Cs3InF6 (I4/mmm, no. 139) was studied in DD-RSH-CAM, where its theoretical bandgap energy equals 10.4 eV. Within r²SCAN with HSE06 band edges, Ag2HgSiS4 (Pmn21) is found to have a p-type Fermi-level pinning energy relative to the valence band maximum of 0.24 eV and an n-type doping limit below the CBM of 0.57 eV. Within r²SCAN+rVV10, C26H34Cl4NOPPd (P1) is found to have an electron occupation of the 2p subshell per carbon atom of 2.9, a barycentre of the filled part of the C 2p band referenced to the valence band edge Ev of -4.50 eV, an electron occupation of the 3p subshell per phosphorus atom of 2.8, a barycentre of the filled part of the P 3p band referenced to the valence band edge Ev of -3.25 eV, an electron occupation of the 2p subshell per oxygen atom of 4.3 and a barycentre of the filled part of the O 2p band referenced to the valence band edge Ev of -5.19 eV. YIrPO (P4/nmm, no. 129) was studied in rSCAN, where its average volume per atom equals 16 Å³ per atom. Within DFT (r2SCAN), LaY2InN (P4/mmm, no. 123) is found to have a principal EFG component Vzz at the La site of -20.9 ×10²¹ V/m², an asymmetry parameter of the electric field gradient at La of 0.00, a magnitude of the La quadrupole coupling constant of 104 MHz, a max. NQR freq. (La) of 22.3 MHz, a principal EFG component Vzz at the Y site of -16.0 ×10²¹ V/m² and an asymmetry parameter of the electric field gradient at Y of 0.07. Sc5Co (C2/m) was studied in DFT (r2SCAN), where its cobalt site moment equals 1.28 μ_B. The point defect Va_Lu in Lu2WO6 (P212121, no. 19) (Wyckoff position 4a at (0.01, 0.1, 0.47), chemical potentials most favourable to the defect) was studied in r²SCAN with HSE06 band edges (remark: further charges may be stable), where its formation energy in the +2 charge state with the Fermi level at the valence band maximum equals 1.21 eV, its formation energy in the +1 charge state with the Fermi level at the valence band maximum equals 2.67 eV, its formation energy in the -1 charge state with the Fermi level at the valence band maximum equals 6.38 eV, its formation energy in the -2 charge state with the Fermi level at the valence band maximum equals 7.96 eV and its formation energy in the -3 charge state with the Fermi level at the valence band maximum equals 9.99 eV. Within DFT (r2SCAN), YSc3Ru2 (P4/mmm) is found to have a principal EFG component Vzz at the Y site of -7.31 ×10²¹ V/m², an asymmetry parameter of the electric field gradient at Y of 0.00, a principal EFG component Vzz at the Ru site of 3.53 ×10²¹ V/m², an asymmetry parameter of the electric field gradient at Ru of 0.00, a magnitude of the Ru quadrupole coupling constant of 39.3 MHz and a max. NQR freq. (Ru) of 11.8 MHz.